Calculated properties

When In₂Ga₃AlSb₆ (space group P3m1, trigonal) is calculated with PBEsol, the unit cell volume is 367.5 Å³ and the number of atoms in the cell is 12.

We ran LDA on Y₁₀CdAg (space group I4/mmm, tetragonal) and found that its cell volume (Z = 2) is 658.3 Å³.

When ZrRhIr₂PdAu (space group C2/m, monoclinic) is calculated with r²SCAN, the unit cell volume is 751.7 Å³ and the number of atoms in the cell is 48.

We ran PBEsol on Ti₄V₃ (space group R3̄m, rhombohedral) and found that its unit cell volume (hexagonal axes) is 312.7 Å³ and its number of atoms in the cell is 21.

When HgCdSTe (space group P3m1, trigonal) is calculated with PBEsol, the cell volume V is 118.8 Å³ and the number of formula units Z is 1.

When RbSc₅Te₄Se₄ (space group Cm, monoclinic) is calculated with PBEsol, the cell volume V (28 atoms) is 777.2 Å³.

We ran LDA on CuGaSeS (space group Cc, monoclinic) and found that its cell volume (16 atoms) is 310.6 Å³.

We ran r²SCAN on Ta2NbMo3 (space group R-3m) and found that its unit cell volume (hexagonal axes) is 312.1 Å³, its number of formula units Z is 3 and its volume per atom is 17.34 Å³.

When TaRuCo (space group P6₃/mmc, hexagonal) is calculated with PBEsol, the unit cell volume is 80.65 Å³ and the number of formula units Z is 2.

When CaIn₃ (space group Pm3̄m, cubic) is calculated with LDA, the unit cell volume is 95.97 Å³ and the number of formula units Z is 1.

We ran PBEsol on CdSbS₂Cl (space group C2/m, monoclinic) and found that its unit-cell volume is 460.7 Å³ and its number of atoms in the cell is 20.

We ran PBEsol on AlIn₃Sb₃N (space group R3m, rhombohedral) and found that its volume of the conventional unit cell (hexagonal axes, 24 atoms) is 649.0 Å³ and its volume per atom is 27.04 Å³.

We ran PET-OMAD-S (machine-learned potential) on Ir₂CuAl (space group P4/mmm, tetragonal) and found that its unit cell volume (4 atoms) is 51.88 Å³.

When In3GaN4 (space group P-43m) is calculated with PBEsol, the cell volume is 115.1 Å³ and the number of atoms in the cell is 8.

When MgCdTe₂ (space group P4/mmm, tetragonal) is calculated with HISS, the conventional cell volume is 108.3 Å³ and the number of atoms in the cell is 4.

We ran r2SCAN+rVV10 on BiGaO₂ (space group P1, triclinic) and found that its volume of the unit cell (72 atoms) is 1114 Å³.

We ran PBE on CeTa₄B₄ (space group Immm, orthorhombic) and found that its unit-cell volume is 241.6 Å³ and its number of formula units Z is 2.

We ran r2SCAN+rVV10 on Cs₃Rb₂TlBr₆ (space group C2/m, monoclinic) and found that its unit cell volume is 1023 Å³ and its number of formula units Z is 2.

We ran r²SCAN on Au₆CdAs (space group Pmm2, orthorhombic) and found that its cell volume is 144.4 Å³ and its number of atoms in the cell is 8.

We ran r2SCAN+rVV10 on TaFeAs₂ (space group Pnma, orthorhombic) and found that its cell volume (Z = 4) is 249.8 Å³.

We ran r²SCAN on Hf₅NbZn₄ (space group P4/mmm, tetragonal) and found that its cell volume (10 atoms) is 182.4 Å³ and its volume per atom is 18.24 Å³.

When MgGe₂Sn₃O₆ (space group P4mm, tetragonal) is calculated with rev-vdW-DF2, the volume of the conventional unit cell (12 atoms) is 201.0 Å³.

When Ti₄C₂O (space group C2/m, monoclinic) is calculated with PBEsol, the volume of the conventional unit cell (14 atoms) is 155.0 Å³.

We ran r²SCAN on Ir₃Si (space group I4/mcm, tetragonal) and found that its volume of the conventional unit cell (Z = 4) is 220.6 Å³.